Calculated properties

According to r2SCAN+rVV10, CrGaTe₃ [Pnma] has a magnetic transition temperature from mean-field theory (MFT) of 228 K, a Weiss temperature of 228 K, a bandwidth of the spin-wave dispersion of 70 meV, a quadratic spin-wave dispersion coefficient of 29 meV Å² and a micromagnetic exchange constant of 0.24 pJ/m.

At the r2SCAN meta-GGA level, In₂Y [Cmmm] (remark: metallic, and in good metals electrons carry most of the heat) shows a K/G of 1.54, a vl of 4.02 km/s, a vt of 2.37 km/s, an average elastic wave velocity vm of 2.63 km/s, a Debye temp. of 266 K and an amorphous limit of the lattice thermal conductivity of 0.56 W m-1 K-1.

At the r2SCAN meta-GGA level, Hf₂ScSb [Cmcm] shows a DOS at the Fermi level (SOC included) of 0.76 per eV per atom.

According to r2SCAN+rVV10, Be₄As₂S [P3m1] has a K0 of 87 GPa.

According to r2SCAN+rVV10, TiSb₂(101) (I4/mcm) on Ag₂BaS₂(101̄1) (P3̄m1) has a shortest interatomic distance across the interface of 2.39 Å and an interface dipole of 1.21 eV.

At the r2SCAN+U level, SrMnNpO5 [P-1] shows a me*[001] of 1.3 m₀, an effective electron mass at 17° to the b* axis of 4.7 m₀ and a CB effective mass me* at 7° from the a* direction of 27 m₀.

According to r2SCAN meta-GGA, AgLaO₃ [R3̄c] has an unscreened Drude ħω_p of 2.20 eV, a smallest eigenvalue of the unscreened plasma frequency tensor of 1.93 eV, a position of the lowest plasmon resonance of 10.53 eV, a plasmonic quality factor −ε1/ε2 at 633 nm of 0.25, an opaque-surface solar absorptance α_sol of 54 % and a visible light transmission (VLT) through a 10 nm film of 64 %.

According to r2SCAN with HSE06 band edges, a Zn_{Li} center in ReLi₅O₆ [C2/m] (Wyckoff position 4g (0, 0.32, 0)) (remark: further charges may be stable) has a trap level Et − Ev (+/0) of 2.66 eV.

At the PBE0 level, the Hᵢ-Vac_{Ge} complex in α-quartz germanium oxide (remark: v_Ge–H_i(-3) may not be converged; v_Ge–H_i can rearrange into a lower defect) shows a trap level Et − Ev (-/3-) of 4.56 eV.

According to r2SCAN+rVV10, Pmmn Ag3Sn(001) on P42/mnm ZnSb2O6(100) (remark: this method failed a lab check: work of separation) has a work of separation per unit area of 1.27 J/m².

At the r2SCAN+rVV10 level, AgSr₂Sb [Fm3̄m] shows a V/N of 31 A^3/atom.

At the r2SCAN+rVV10 level, CsNaNp2Cl8 [C2/m] shows an effective valence band density of states (300 K) of 2.5e+20 cm⁻³, an E(VB) − E(VB−1) in the spin channel of the valence-band maximum of 0.05 eV and an energy distance to the opposite-spin VBM of 2.34 eV.